{"formula": "tetragonal Sc2SiSe", "sg": "I41/amd", "xc": "r²SCAN", "net magnetic moment [μB/formula unit]": 0.00}
{"formula": "rhombohedral Ge3Te4", "sg": "R3m", "xc": "r²SCAN", "net magnetic moment [μB/formula unit]": 0.00}
{"formula": "rhombohedral TiV2MoO6", "sg": "R3", "xc": "PBEsol", "remark": "other calculations of this phase find no net moment", "net magnetic moment [μB/formula unit]": 2.05}
{"formula": "orthorhombic Ce3Zn11", "sg": "Immm", "xc": "r²SCAN", "net magnetic moment [μB/formula unit]": 3.5}
{"formula": "AgBaScSe3", "sg": "Cmcm", "xc": "r2SCAN+rVV10", "net magnetic moment [μB/formula unit]": 0.00}
{"formula": "CrPSe4", "sg": "C2/m", "xc": "HSE06", "remark": "other calculations of this phase find no net moment", "net magnetic moment [μB/formula unit]": 3.0}
{"formula": "KNpCl6", "sg": "R-3", "xc": "r2SCAN+rVV10", "net magnetic moment [μB/formula unit]": 0.00}
{"formula": "orthorhombic La2Bi12O14(TeO3)4TeSe2", "sg": "Fmm2", "xc": "r2SCAN+rVV10", "net magnetic moment [μB/formula unit]": 0.00}
{"formula": "rhombohedral LaBN2", "sg": "R-3c", "xc": "r2SCANh", "net magnetic moment [μB/formula unit]": 0.00}
{"formula": "LaCo2Sn2", "sg": "P4/nmm", "xc": "r²SCAN", "net magnetic moment [μB/formula unit]": 0.00}
{"formula": "wurtzite cadmium selenide", "xc": "r2SCAN+rVV10", "net magnetic moment [μB/formula unit]": 0.00}
{"formula": "rhombohedral Zn4In3AlP4Te4", "sg": "R3m", "xc": "r²SCAN", "net magnetic moment [μB/formula unit]": 0.00}
{"formula": "monoclinic Li3CuF6", "sg": "P21/c", "xc": "r²SCAN", "net magnetic moment [μB/formula unit]": 2.0}
{"formula": "Tl2PdBr4", "sg": "P4/mmm", "xc": "r2SCAN+rVV10", "net magnetic moment [μB/formula unit]": 0.00}
{"formula": "Hg3CdO4", "sg": "C2/m", "xc": "r2SCAN+rVV10", "net magnetic moment [μB/formula unit]": 0.00}
{"formula": "Bi3WO7", "sg": "C2", "xc": "r2SCAN+U", "net magnetic moment [μB/formula unit]": 0.00}
{"formula": "orthorhombic YPtSi", "sg": "Pnma", "xc": "r²SCAN", "net magnetic moment [μB/formula unit]": 0.00}
{"formula": "triclinic PdVF6", "sg": "P-1", "xc": "r2SCAN+U", "net magnetic moment [μB/formula unit]": 0.00}
{"formula": "hexagonal V5As3", "sg": "P63/mcm", "xc": "r²SCAN", "remark": "the magnetic order is undecided", "net magnetic moment [μB/formula unit]": 0.00}
{"formula": "rhombohedral Na2CaMgF6", "sg": "R3", "xc": "r2SCAN0", "net magnetic moment [μB/formula unit]": 0.00}
{"formula": "SrPbFeBiO6", "sg": "F-43m", "xc": "SCAN", "remark": "not the ground state", "net magnetic moment [μB/formula unit]": 3.06}
{"formula": "monoclinic RuP3O9", "sg": "P21/c", "xc": "r²SCAN", "net magnetic moment [μB/formula unit]": 1.00}
{"formula": "wolframite-type scandium tantalate", "sg": "P2/c", "xc": "r²SCAN", "net magnetic moment [μB/formula unit]": 0.00}
{"formula": "tetragonal Mn5SbTe2", "sg": "I4/mmm", "xc": "rVV10", "remark": "another spin order may be lower", "net magnetic moment [μB/formula unit]": 10.40}
{"formula": "monoclinic Li3CrF6", "sg": "P21/c", "xc": "r2SCAN+rVV10", "remark": "the magnetic order is undecided", "net magnetic moment [μB/formula unit]": 3.0}
{"formula": "Ta4TiCN4", "sg": "P3m1", "xc": "LDA", "net magnetic moment [μB/formula unit]": 0.00}
{"formula": "trigonal InRhPuO6", "sg": "P-31c", "xc": "r²SCAN", "net magnetic moment [μB/formula unit]": 0.00}
{"formula": "rhombohedral LiCaCl3", "sg": "R3c", "xc": "r2SCAN+rVV10", "net magnetic moment [μB/formula unit]": 0.00}
{"formula": "laitakarite (Bi4Se3)", "xc": "r2SCAN+rVV10", "net magnetic moment [μB/formula unit]": 0.00}
{"formula": "yttrium iron garnet (YIG)", "xc": "revPBE", "net magnetic moment [μB/formula unit]": 5.0}
{"formula": "PtCdPb", "sg": "Pnma", "xc": "r²SCAN", "net magnetic moment [μB/formula unit]": 0.00}
{"formula": "monoclinic sodium bismuth tungstate", "sg": "P2/c", "xc": "HSE06", "net magnetic moment [μB/formula unit]": 0.00}